Computed values

Calculations on Sc2CrMn3 [P6_3/mmc] with r2SCAN yield a states at the Fermi level per eV per atom of its element (Sc 3d) of 1.12, a states at the Fermi level per eV per atom of its element (Cr 3d) of 0.53 and a states at the Fermi level per eV per atom of its element (Mn 3d) of 0.55.